DFT results

| Crystal | Symmetry | System | Functional | Shear modulus [GPa] | Young's modulus [GPa] |
|---|---|---|---|---|---|
| Cu5 In1 Ti2 | R-3m | - | DFT (r2SCAN) | 50 | 134 |
| C2 Na1 Sc2 Ta1 | P63/mmc | non-spin-polarized | DFT (r2SCAN) | 32 | 84 |